Computed values

* monoclinic Cs4Ni2O5 [C2/c]: PBE+U magnetic moment 0.00 μB/formula unit
* WOCl3 [P42/n]: r2SCAN+rVV10 net moment per formula unit 0.00 μB
* alpha-BaZn2As2: DFT-r2SCAN total magnetic moment 0.00 μB/formula unit
* orthorhombic perovskite SrNbO3: DFT-r2SCAN net magnetic moment 0.00 μB per formula unit
* monoclinic TiV2C3 [C2/m]: DFT-r2SCAN total spin moment per formula unit 0.00 μB
* tetragonal SrCoSi [P4/nmm]: DFT-r2SCAN total magnetic moment per formula unit 0.00 μB
* monoclinic Ag2CrO2F [C2/m]: PBE+U (remark: another spin order may be lower) total magnetization 3.0 μB per formula unit
* trigonal SrRuNiO6 [P312]: LDA+SOC magnetic moment per formula unit 1.62 μB
* tetragonal Ni7Au [P4/mmm]: DFT-PBE (remark: another spin order may be lower) total spin moment per formula unit 4.26 μB
* cubic EuBr2 (europium(II) bromide) [Pa-3]: r2SCAN+rVV10 (remark: the magnetic order is undecided) total spin moment per formula unit 7.00 μB
* ZrFe2Cu [R3m]: DFT-r2SCAN (remark: the magnetic order is undecided) total magnetization 3.91 μB per formula unit
* orthorhombic Co5Al3 [Cmmm]: DFT-PBEsol magnetic moment 3.72 μB/formula unit
* orthorhombic Th2Ga3 [Cmcm]: DFT-PBE magnetic moment 0.00 μB per formula unit
* brucite magnesium hydroxide [P-3m1]: rVV10 magnetic moment per formula unit 0.00 μB
* B20 manganese monosilicide: DFT-r2SCAN total spin moment per formula unit 1.95 μB
* hexagonal CaCd9Co2 [P6/mmm]: rSCAN (remark: doubtful: the run may have ended in a false, metastable or unconverged electronic or spin state) total magnetization 0.00 μB per formula unit